With r²SCAN, we obtain for the manganese rhodium selenide Mn₃Rh₂Se₈ in No. 12 (remark: not the ground state) a conventional cell volume (Z = 2) of 567.0 Å³ and a volume per atom of 21.81 Å³.
With MACE-MPA-0 (machine-learned potential), we obtain for the manganese cobalt aluminum nitride Mn₃Co₃Al₂N₂ in No. 47 a conventional cell volume (Z = 1) of 106.8 Å³.
With N12, we obtain for CsNa₃La₂Ru₂O₁₂ in No. 115 a conventional cell volume of 299.2 Å³ and a number of formula units Z of 1.
Calculations on tetragonal PbO with rev-vdW-DF2 yield a conventional cell volume (Z = 2) of 81.96 Å³.